Calculated properties

r2SCAN+D3(BJ) gives Ta₂NbAsB₂ (#38) (keeping the Ta₂NbAsP₂ lattice) a theoretical electronic band gap of 0.00 eV.

r2SCAN+rVV10 gives K₂PuAl₂Sb₄ (#12) an energy above the ground-state hull of 42 meV atom⁻¹, an atomization energy per atom of 3.24 eV/atom, a density of 5.05 g/cm3 and an energy of formation including the spin-orbit interaction of -0.553 eV/atom.

r2SCAN+U predicts that Cu₃GeBr₂F₆ (#12) has a Cu 3d partial density of states at the Fermi level per eV per Cu atom of 0.49, a Ge 4s partial density of states at the Fermi level per eV per Ge atom of 0.003, a Ge 4p partial density of states at the Fermi level per eV per Ge atom of 0.004, a Br 4p partial density of states at the Fermi level per eV per Br atom of 0.27 and a F 2p partial density of states at the Fermi level per eV per F atom of 0.021.

HSE06 predicts that Ba₂CdZnO₂Se₂ (#156) has a theoretical E_g^dir of 2.71 eV, a theoretical band gap with SOC of 2.58 eV and a theoretical spin-orbit-corrected direct band-gap energy of 2.58 eV.